- Cu2NiTi3(PO4)6 in P1: r2SCAN+U EFG Vzz (Ni) 1.38 ×10²¹ V/m², EFG asymmetry parameter η at the Ni site 0.74, Ni quadrupolar coupling constant CQ (absolute value) 5.40 MHz, highest-frequency Ni NQR line 2.94 MHz
- Ba4SeS3 in Cmmm, S vacancy, site 4e at 0.25 0.25 0: hybrid DFT (HSE06) (remark: further charges may be stable) (2+/+) double donor level above the valence band 1.87 eV, (2+/+) double donor level below the conduction band 1.13 eV, (+/0) donor level above the valence band 2.98 eV, (+/0) donor level below the conduction band 0.01 eV
- SrPb2Br5Cl in Cm: PET-OMAD-S (machine-learned potential) volume 33.6 Å³ per atom
- amorphous Zr51Bi49 oxide: r2SCAN+rVV10 (remark: a learned potential made the glass) mass density ρm 6.93 g/cc
- Tl3Na3GeI8 in R-3m, No. 166: r2SCAN+rVV10 Na-projected ⟨ωph⟩ 131 cm⁻¹, Tl-projected ⟨ωph⟩ 41 cm⁻¹, Ge-projected ⟨ωph⟩ 93 cm⁻¹, I-projected ⟨ωph⟩ 62 cm⁻¹
- Hg3MgS4 in R3m, No. 160, under biaxial strain of +1.6% in the (0001) plane: DFT (r2SCAN) volume 25.7 Å³ per atom
- Ga2CuLiSe4 in I-42m, No. 121: hybrid DFT (HSE06) theoretical minimum direct band gap 1.59 eV, theoretical band-gap energy (incl. SOC) 1.53 eV
- LiSi2B in P42/nmc: r2SCAN with spin–orbit coupling thermopower S (undoped, c direction, 900 K) 582 uV/K
- InPb5Cs6Br18(01-1) surface in P1, No. 1: r2SCAN+rVV10 (remark: perhaps lowered by a distortion) surface energy per unit area 0.24 J/m²
- In2Mg3S6 in R3, No. 146: r2SCAN+rVV10 shear modulus μ 17.0 GPa, elastic modulus 44.5 GPa, Poisson ratio 0.31, crystallographic density Dx 3.07 g/cc, hydrostatic bulk modulus 39.1 GPa, universal elastic anisotropy (AU) 0.08
- Sr3NiZn3 in C2/m: DFT (r2SCAN) stiffness matrix element C11 33.3 GPa, stiffness matrix element C12 23.3 GPa, stiffness matrix element C13 22.8 GPa, stiffness matrix element C22 47.5 GPa, stiffness matrix element C23 32.3 GPa, stiffness matrix element C33 59.7 GPa
- SiSe2 in P21/c, No. 14, substitutional B on the Si site, Wyck. 4e, frac. coords [0.36, 0.2, 0.36]: r2SCAN+rVV10 with HSE06 band edges (0/-) acceptor level above the valence band 1.09 eV, (0/-) acceptor level below the conduction band 2.16 eV